First-principles data

Task: estimate the r2SCAN result for RbLiSiF6 (space group F-43m).
Answer: unit cell volume 479.9 Å³ and number of atoms in the cell 36